Compound & Space group & System & Functional & Median free path ℓ of the phonons that carry heat [nm] & Median group velocity of heat-carrying phonons [km s⁻¹] & Median lifetime of heat-carrying phonons [ps] \\
\hline
alpha-mercurous molybdate & - & at 600 K & r2SCAN+rVV10 & 8.6 & 1.8 & 5.7 \\
BaTiO3 & C2/c & at 300 K & r2SCAN & 3.5 & 2.3 & 2.3 \\
triclinic Ba2Cu2GaF12 & P-1, No. 2 & at 300 K & r2SCAN & 12 & 2.2 & 5.2 \\
johannsenite (CaMnSi2O6) & - & at 300 K & r2SCAN+U & 14 & 3.6 & 4.1 \\